r²SCAN run on Ag2ZnAl2 (C2/c) finished: energy above the convex hull = 40 meV/atom, cohesive energy per atom = 2.88 eV atom⁻¹, Fermi-level density of states = 0.22 per eV per atom, unrenormalised electronic heat capacity coefficient = 2.65 mJ/(mol K²), ρ_calc = 6.96 g/cc